[r2SCAN+rVV10] glassy SiBC:H (5 at.% Si, 53 at.% B, 26 at.% C and 16 at.% H, 2.004 g/cc) (remark: a learned potential made the glass): isotropic pressure = -3.5 GPa
[r2SCAN+rVV10] glassy SiNOH (atomic ratio Si:N:O:H = 70:13:9:8, 2.172 g/cc) (remark: a learned potential made the glass): isotropic pressure = -2.6 GPa
[r2SCAN+rVV10] glassy C:H (79 at.% C and 21 at.% H, 2.713 g/cc) (remark: a learned potential made the glass; the glass is under strong stress): isotropic pressure = 19.4 GPa
[r2SCAN+rVV10] glassy C:H (95 at.% C and 5 at.% H, 3.389 g/cc) (remark: a learned potential made the glass; the glass is under strong stress): isotropic pressure = 27.3 GPa
[r2SCAN+rVV10] amorphous Si57H26N17 at 2.243 g/cm³ (remark: a learned potential made the glass): isotropic pressure = 2.2 GPa
[r2SCAN+rVV10] glassy SiN0.538 (2.564 g/cc) (remark: a learned potential made the glass): isotropic pressure = -2.4 GPa